* Pd$_{13}$Co$_{2}$Ti$_{2}$Hf$_{3}$ [P4/mmm]: PBEsol+DMFT at 600 K with a fixed double counting, paramagnetic DMFT bandgap E$_{g}$ in the PM phase 0.0 eV, DMFT mass enhancement 1.56, Sommerfeld parameter γ per f.u. in dynamical mean-field theory (DMFT) 28.4 mJ/(mol K²), highest DMFT-calculated instantaneous local moment along the quantization axis 1.61 μ_B, largest long-lived local moment along one axis in paramagnetic DMFT 0.46 μ_B